Calculated properties

SrAu2Te2 in P-3m1 by HSE -> theoretical energy gap including spin-orbit interaction 0.00 eV
SrIrPdGe2 in P4/nmm by r²SCAN -> theoretical energy gap including spin-orbit interaction 0.00 eV
TiHg in P4/mmm by r²SCAN -> theoretical energy gap including spin-orbit interaction 0.00 eV
GeTe in P3m1 by HSE -> theoretical energy gap including spin-orbit interaction 0.00 eV; vs expt.: GeTe (R3m): optical gap = 0.8 eV (crystalline, approximate absorption edge, probably Burstein-shifted above the true gap)
Cu2Zn0.5Mg0.5SiSe4 in Pmn2_1, disordered solid solution by HSE -> theoretical energy gap including spin-orbit interaction 1.82 eV, theoretical bowing constant of the band gap 0.20 eV
La2Pd3Ga4Sn in P-4m2 by r²SCAN -> theoretical energy gap including spin-orbit interaction 0.00 eV
Ti4NbPt5 in P4/mmm by r²SCAN -> theoretical energy gap including spin-orbit interaction 0.00 eV
CuGaxB1−xSe2 (x = 0.75) in I-42d, disordered solid solution by HSE -> theoretical energy gap including spin-orbit interaction 1.60 eV
Mg2ZrPt5 in I4/mmm by r²SCAN -> theoretical energy gap including spin-orbit interaction 0.00 eV
Sc5HfRh6 in Cmmm by r²SCAN -> theoretical energy gap including spin-orbit interaction 0.00 eV
Zr2NbBi in P4/mmm by r²SCAN -> theoretical energy gap including spin-orbit interaction 0.00 eV
Sc6SnSe4 in Cmcm by r²SCAN -> theoretical energy gap including spin-orbit interaction 0.00 eV